Simulation summary

According to r²SCAN+rVV10 shifted to the HSE06 gap, C5H12MgN2O9 [P-1, #2] has a long-wavelength refractive index of 1.65, a high-frequency dielectric constant of 2.72, a n at 589 nm of 1.69, a zero-frequency electronic birefringence Δn(0) of 0.345, a birefringence (λ = 589 nm) of 0.400 and an Abbe value of 22.
According to r²SCAN shifted to the HSE06 gap, PrNHCl [P6_3mc, #186] has a long-wavelength refractive index of 1.98, a high-frequency dielectric constant of 3.93, a n at 589 nm of 2.03, a zero-frequency electronic birefringence Δn(0) of 0.213, a birefringence (λ = 589 nm) of 0.241 and an Abbe value of 28.